Ni9WGe2 (space group P4/mmm)
functional: DFT (r2SCAN)
unit cell volume (Z = 1): 135.1 Å³

Pt3Nb (space group P63/mmc)
functional: hybrid DFT (HSE06)
unit cell volume: 123.8 Å³
number of formula units Z: 2